Crystal; Symmetry; Theory; ρph(300 K) [μΩ-cm]; Electronic mean free path ℓ (300 K, phonon scattering only) [nm]
cubic Rh2CoGa; Fm-3m; phonons alone in PBEsol, with the spins held in order, at 300 K; 6.33; 46.4
orthorhombic MoMn2B4; Immm; phonons alone in PBEsol, with the spins held in order, at 300 K; 13.12; 15.1